DFT results

formula & symmetry & theory & remark & conventional cell volume (12 atoms) [Å³] \\
\hline
tetragonal Ag1 As1 In2 Te2 & I$\bar{4}$m2, #119 & GGA-PBEsol & doubtful: it relaxed to a cell whose proportions differ from the given one's by over 8% & 376.3 \\